Computed values

## orthorhombic GeMnO6Sb [Pmn2_1]
r2SCAN+U results
conventional cell volume (18 atoms): 192.6 Å³

## monoclinic AlInN3Sc [C2/m]
vdW-DF2 results
conventional cell volume (Z = 4): 283.0 Å³
volume per atom: 11.79 Å³